{"formula": "orthorhombic Rb₃NbTeS₃", "sg": "Pnma", "xc": "r²SCAN+rVV10", "shear modulus [GPa]": 7, "Young's modulus [GPa]": 19}
{"formula": "monoclinic barium carbonate", "lab value": "BaCO3 (witherite, Pnma): density 4.3 g/cm³, bulk modulus 50.4 GPa (single crystal, 298 K, high-pressure X-ray diffraction)", "xc": "r2SCAN", "shear modulus [GPa]": 21.0, "Young's modulus [GPa]": 55.4, "Poisson ratio": 0.32, "density [g/cm³]": 4.18, "hydrostatic bulk modulus [GPa]": 40.8, "universal anisotropy index": 2.7}